Q: What does PET-OMat-S+D3(BJ) (machine-learned potential) give for BeZnTe2 in I-42d?
A: The average volume per atom is 25 Å³ per atom.

Q: What does GGA-PBEsol give for MnCoPd2Ni2 in P2/m (-0.75% strain applied along the [010] axis)?
A: The average volume per atom is 12 Å³ per atom.

Task: estimate the r²SCAN+rVV10 result for the cubic SrTl(110)/orthorhombic Ag3PS4(100) interface (remark: this method failed a lab check: work of separation).
Answer: ideal work of separation (W_sep) 1.28 J/m^2

Q: What does r²SCAN+U+rVV10 shifted to the HSE06 gap give for AgCrF6 in P-1?
A: The theoretical optical absorption onset relative to E_g is 0.12 eV, the lowest photon energy with direct absorption coefficient α_dir ≥ 10 μm⁻¹ is 2.70 eV, the direct contribution to the absorption coefficient at 589 nm is 0.00 per μm and the maximum theoretical PV efficiency for a 0.5-micrometer-thick absorber (direct absorption only) is 10.5 %.